Computed values

Bi7Ga2O11 (space group Aem2); r²SCAN+rVV10; magnetic moment: 0.0 μB/atom
TiNbZn (space group Fmm2); r²SCAN; closest Nb–Nb contact distance: 2.75 Å; closest Ti–Ti contact distance: 2.75 Å; closest Zn–Zn contact distance: 2.75 Å
Cu2O (space group Pn-3m), Mg on Cu's site next to Na on Cu's site; HSE (remark: the host may rearrange around Mg_Cu–Na_Cu(0)); metastable transition level ε(+1/0) measured from the VBM: 1.90 eV; metastable transition level ε(+1/0) measured down from the CBM: 0.13 eV
AsSe2 (space group C2); DD-RSH-CAM with spin-orbit coupling; calculated DD-RSH-CAM direct–fundamental gap difference E_g,dir − E_g: 0.22 eV